Simulation summary

Calculations on RbAg2Br2Cl (P21/m) with r2SCAN+rVV10 yield an average net Bader charge per Rb atom of 0.87 e, an average net Bader charge per Ag atom of 0.44 e, an average net Bader charge per Br atom of -0.53 e and an average net Bader charge per Cl atom of -0.69 e.
Calculations on lanthanum technetium nickel silicide (LaTcNiSi2) (No. 119) with r²SCAN yield a bare conduction-electron plasma energy E_p of 3.74 eV, an unscreened plasma energy (minimum over polarisation directions) of 3.16 eV, a lowest bulk plasmon energy of 15.56 eV, a −Re(ε)/Im(ε) at a wavelength of 633 nm of 0.15, a solar-weighted absorptance of an optically thick sample of 49 % and a visible transmittance T_vis at a film thickness of 10 nm of 33 %.
With HSE06+D3, we obtain for Li3RhH4 (Cmcm) a calculated smallest direct band-gap energy E_g,dir of 1.08 eV, a crystallographic density D_x of 3.19 g cm⁻³ and a decomposition energy (negative if stable) of 26 meV per atom.
With r2SCAN+U, we obtain for Ca2FePtO6 (P21/c) a bulk modulus K of 172 GPa.